DFT results

InAl2Sb3 [Imm2] was studied in r2SCAN+rVV10, where its mass density equals 4.79 g/cm3, its energy above the lowest-energy combination of other phases equals 3 meV atom⁻¹ and its cohesive energy per atom equals 3.31 eV/atom.
Within r2SCAN, for the best-conducting or the mean polarisation, PdIn2Sn2 [P4bm] is found to have an energy of the first plasmon for the polarisation of highest conductivity or averaged over polarisations of 12.64 eV.